Simulation summary

According to rSCAN, the Ni-Au-Ag compound Ni2AuAg [Fm-3m, no. 225] has a net moment of 0.17 μB/atom.

At the r2SCAN level, the Pd-Pt-Zn compound PdPt2Zn [Cmmm, no. 65] shows a states at the Fermi level per eV per atom of its element (Pd 4d) of 0.97, a states at the Fermi level per eV per atom of its element (Pt 5d) of 0.81 and a states at the Fermi level per eV per atom of its element (Zn 3d) of 0.007.

At the r2SCAN level, Ti3BBi [Cmcm, no. 63] shows a plasma frequency of 3.31 eV, a rms Fermi velocity of 3.19 ×10⁵ m/s, a resistivity times mean free path of 15.3 ×10⁻¹⁶ Ω m², a lowest plasma frequency of 2.83 eV, a highest plasma frequency of 3.94 eV and a resistivity times mean free path along best axis of 11.0 ×10⁻¹⁶ Ω m².

According to r2SCAN, a neutral sulfur vacancy defect (VS) in Ca3NaSiS3 [Pban, no. 50] has a change of the net moment by a vacancy of 0.00 μB.